When C32H34N2O2S2 (P-1) is calculated with PBEsol+D3(BJ) (remark: doubtful: the cell isn't fully relaxed), the theoretical band-gap energy is 0.61 eV.
We ran DFT-r2SCAN on a neutral titanium-site vacancy (V_Ti) in Zr4TiNbN6 (P3m1) (48-atom cell) and found that its density of states N(E) averaged over approximately EF ± 0.4 eV is 0.322 states/eV per atom.
We ran r²SCAN+rVV10 on amorphous Ge28S56Se16 (remark: a learned potential made the glass) and found that its harmonic cV at 100 K is 0.261 J g⁻¹ K⁻¹, its harmonic cV at 150 K is 0.338 J g⁻¹ K⁻¹, its harmonic cV at 200 K is 0.387 J g⁻¹ K⁻¹, its harmonic cV at 250 K is 0.417 J g⁻¹ K⁻¹, its harmonic cV at 300 K is 0.436 J g⁻¹ K⁻¹ and its harmonic cV at 400 K is 0.458 J g⁻¹ K⁻¹.
When Ni3Cu2Ga2 (C2/m) is calculated with DFT-r2SCAN, the compression modulus is 167 GPa.
When Ni12Ge3Si (P4/mmm) is calculated with DFT-r2SCAN, the modulus of rigidity (G) is 100 GPa, the E is 261 GPa, the Poisson ratio (ν) is 0.30, the density is 9.08 g/cm^3, the B is 221 GPa and the AU is 0.42.
We ran DFT-r2SCAN on TiFe2Ni9 (P4/mmm) and found that its density of states at the Fermi energy is 0.61 per eV per atom.
When holes in the valence band of BST 50/50 (BaSrTi2O6) (I4mm) is calculated with r²SCAN + spin-orbit coupling, the (S²σ/τ)_max at T = 300 K is 13 ×10¹⁰ W/(m K² s), the (S²σ/τ)_max at T = 600 K is 39 ×10¹⁰ W/(m K² s) and the (S²σ/τ)_max at T = 900 K is 65 ×10¹⁰ W/(m K² s).
When holes in CdZnTeSe (R3m) is calculated with r²SCAN + spin-orbit coupling, the Seebeck coefficient (1e+18 cm⁻³ doping, 900 K) is 590 μV K⁻¹, the Seebeck coefficient (1e+19 cm⁻³ doping, 900 K) is 402 μV K⁻¹, the Seebeck coefficient (1e+20 cm⁻³ doping, 900 K) is 224 μV K⁻¹ and the Seebeck coefficient (1e+21 cm⁻³ doping, 900 K) is 89 μV K⁻¹.